rock-salt potassium bromide (Fm-3m, No. 225)
functional: r²SCAN
conventional cell volume (8 atoms): 285.7 Å³

alpha-tantalum hemicarbide
functional: r²SCAN+rVV10
conventional cell volume (Z = 1): 41.13 Å³

C1 Ga2 O1 (P-6m2, No. 187)
functional: GGA-PBEsol
conventional cell volume (Z = 1): 47.13 Å³

SnAu2Ag4In5 (Cm)
functional: PET-MAD-S 1.6 (machine-learned potential)
remark: doubtful: it relaxed to a cell whose proportions differ from the given one's by over 8%
conventional cell volume: 519.8 Å³
number of formula units Z: 2

NaSbO3 (sodium antimonate) (C2/c, No. 15)
functional: r²SCAN
conventional cell volume (Z = 8): 550.4 Å³

Ca2 P2 Sr1 (P-3m1, No. 164)
functional: r²SCAN
conventional cell volume (5 atoms): 143.7 Å³

Pd1 Ti4 Zn1 (Cmmm, No. 65)
functional: r²SCAN
conventional cell volume: 192.7 Å³
number of formula units Z: 2
volume per atom: 16.06 Å³

Nb1 Re2 Te8 W1 (Pmm2, No. 25)
functional: r²SCAN+rVV10
conventional cell volume: 310.1 Å³
number of formula units Z: 1

Co1 Sb1 Th1 (F-43m, No. 216)
functional: GGA-PBE
conventional cell volume (12 atoms): 277.4 Å³

S3 Se1 Zn4 (P-43m, No. 215)
functional: GGA-PBEsol
conventional cell volume: 160.0 Å³
number of formula units Z: 1

Hg1 I4 Zn1 (I41cd, No. 110)
functional: r²SCAN
conventional cell volume (96 atoms): 4003 Å³

BaAgGe3 (I4mm)
functional: optB88-vdW
conventional cell volume (Z = 2): 235.5 Å³

Br1 Hg2 I1 S1 (C2/m, No. 12)
functional: r²SCAN+rVV10
conventional cell volume: 621.2 Å³
number of formula units Z: 4

C1 Si11 (P3m1, No. 156)
functional: GFN1-xTB (tight binding)
conventional cell volume (12 atoms): 242.1 Å³
volume per atom: 20.17 Å³

Au1 Ba1 Ga1 Zn2 (I4mm, No. 107)
functional: GGA-PBEsol
conventional cell volume (Z = 2): 215.0 Å³

Ag7 Cu1 (Fmmm, No. 69)
functional: EAM (force field)
conventional cell volume: 529.9 Å³
number of atoms in the cell: 32

Al1 B4 Mo1 Tc3 (Pmm2, No. 25)
functional: r²SCAN
conventional cell volume: 92.79 Å³
number of atoms in the cell: 9

Ir1 Li2 Na1 (Fm-3m, No. 225)
functional: LDA
conventional cell volume: 227.8 Å³
number of atoms in the cell: 16

WCr2 (Fmmm)
functional: r²SCAN
conventional cell volume: 155.5 Å³
number of formula units Z: 4

F6 Rb1 U1 (R-3, No. 148)
functional: HSE
conventional cell volume (hexagonal axes, 24 atoms): 458.3 Å³

Co1 H1 O5 P1 Zn1 (P-1, No. 2)
functional: r²SCAN+U
conventional cell volume: 212.2 Å³
number of formula units Z: 2

BaHOBr (P63mc)
functional: SG4
conventional cell volume: 184.2 Å³
number of formula units Z: 2

WSi3O8 (Cmmm)
functional: PET-OMAD-S (machine-learned potential)
conventional cell volume: 210.2 Å³
number of formula units Z: 2

Bi4 Ge3 O14 Sn1 (R-3m, No. 166)
functional: GGA-PBE
conventional cell volume (hexagonal axes): 845.0 Å³
number of atoms in the cell: 66

Hf2Sb3Te (Cm)
functional: r²SCAN+rVV10
conventional cell volume (Z = 2): 294.6 Å³

ZrTa7Si8 (Pmmm)
functional: r²SCAN
conventional cell volume: 255.3 Å³
number of atoms in the cell: 16

Ca1 O12 Sr3 (C2, No. 5)
functional: GGA-PBEsol
conventional cell volume: 433.6 Å³
number of formula units Z: 2

Mo1 Pt3 (Pmmn, No. 59)
functional: GGA-PBEsol
conventional cell volume: 119.6 Å³
number of atoms in the cell: 8
volume per atom: 14.95 Å³

BaAg2S2 (I41/amd)
functional: r²SCAN
conventional cell volume: 535.2 Å³
number of formula units Z: 4

Pd3Cu (P63/mmc)
functional: GGA-PBEsol
conventional cell volume (8 atoms): 110.7 Å³

Ge1 Si3 (P-4m2, No. 115)
functional: GGA-PBE
conventional cell volume: 84.58 Å³
number of formula units Z: 1

BiSbO4 (bismuth antimonate) (Cmmm, No. 65)
functional: GGA-PBE
conventional cell volume: 177.0 Å³
number of atoms in the cell: 12